C24H46Cl2P2Pt (P-1, #2)
functional: r2SCAN+rVV10
enthalpy of formation: -0.2 eV atom⁻¹

KZn2(BO3)Cl2 (R32)
functional: r²SCAN
enthalpy of formation: -2.0 eV atom⁻¹

BaGe2Te3 (P-3m1, #164)
functional: vdW-DF-cx
remark: doubtful: it includes the strain energy of another functional's geometry
enthalpy of formation: -0.6 eV atom⁻¹

MgCoIr2B (P4/mmm)
functional: HSE
enthalpy of formation: -0.2 eV atom⁻¹

WCu2 (P6/mmm, #191)
functional: rSCAN
enthalpy of formation: 0.4 eV atom⁻¹

monoclinic Cu2GeS3 (Cc, #9)
functional: HSE06+D3
enthalpy of formation: -0.4 eV atom⁻¹
experiment: formation enthalpy = -213.7 kJ/mol, or -0.3691 eV/atom (298 K, EMF)

NbMn4Cd (F-43m)
functional: rSCAN
remark: doubtful: it includes the strain energy of another functional's geometry
enthalpy of formation: 0.1 eV atom⁻¹

yavapaiite-type BaGe(PO4)2 (C2/m)
functional: r2SCAN+rVV10
enthalpy of formation: -2.6 eV atom⁻¹

RbLuO2 (R-3m)
functional: HSE
enthalpy of formation: -2.7 eV atom⁻¹

Hf3Si2 (P4/mbm, #127)
functional: PBE0
enthalpy of formation: -0.9 eV atom⁻¹

NaLi2AcP2 (P-3m1)
functional: HSE
enthalpy of formation: -1.0 eV atom⁻¹

Zn4Si (I4/m, #87)
functional: MACE-MPA-0 (machine-learned potential)
enthalpy of formation: 0.2 eV atom⁻¹

BiCuF5 (C2/c, #15)
functional: r²SCAN
enthalpy of formation: -2.2 eV atom⁻¹

Ti2NbMoSe8 (Cm, #8)
functional: r²SCAN
remark: doubtful: it includes the strain energy of another functional's geometry
enthalpy of formation: -1.0 eV atom⁻¹

Co3Ni2 (R-3m, #166)
functional: r²SCAN
enthalpy of formation: 0.0 eV atom⁻¹

Sr2Hf3S8 (C2/m, #12)
functional: r2SCAN+rVV10
enthalpy of formation: -2.0 eV atom⁻¹

Mn2SiGe (P21)
functional: HSE
remark: doubtful
enthalpy of formation: 0.1 eV atom⁻¹

Al2LaCu (F-43m, #216)
functional: vdW-DF2
remark: doubtful: it includes the strain energy of another functional's geometry
enthalpy of formation: -0.2 eV atom⁻¹

Pb2BrCl3 (P3m1)
functional: r2SCAN+rVV10
enthalpy of formation: -1.3 eV atom⁻¹

IrPb2 (Fm-3m)
functional: r²SCAN
enthalpy of formation: 0.1 eV atom⁻¹

LiYCu4 (F-43m, #216)
functional: MACE-MPA-0 (machine-learned potential)
enthalpy of formation: -0.2 eV atom⁻¹

BaTc(PO4)2 (C2/m, #12)
functional: r²SCAN
enthalpy of formation: -2.5 eV atom⁻¹

VMoMnFeAl (R3m, #160)
functional: HSE
remark: doubtful: it includes the strain energy of another functional's geometry
enthalpy of formation: 0.4 eV atom⁻¹

Ca2YSiO (Pnma)
functional: r²SCAN
enthalpy of formation: -1.5 eV atom⁻¹